DFT results

[HSEsol] Rb2Cd3SnP4 in #8: conventional cell volume = 527.6 Å³, number of formula units Z = 2, volume per atom = 26.38 Å³
[DFT-r2SCAN] Co3Ga2 in #123 (remark: doubtful): unit cell volume = 116.0 Å³, number of atoms in the cell = 10, volume per atom = 11.60 Å³